DFT results

When BaLaAl$_{2}$O$_{6}$ (P4/mmm, #123) is calculated with r²SCAN, harmonic, the r2SCAN first phonon gap ω$_{top}$/ω$_{bottom}$ (no gap = 1) is 1.09, the zero-point energy E$_{ZP}$ from r2SCAN phonons is 62.1 meV per atom and the entropy of lattice vibrations at 298 K at the r2SCAN level is 194 J/(mol K). When Ra$_{2}$LaTaO$_{6}$ (C2/m, #12) is calculated with r²SCAN, harmonic, the r2SCAN first phonon gap ω$_{top}$/ω$_{bottom}$ (no gap = 1) is 1.14, the zero-point energy E$_{ZP}$ from r2SCAN phonons is 46.6 meV per atom, the entropy of lattice vibrations at 298 K at the r2SCAN level is 300 J/(mol K) and the constant-volume heat capacity at 298 K (r2SCAN, harmonic approximation) is 213 J/(mol K).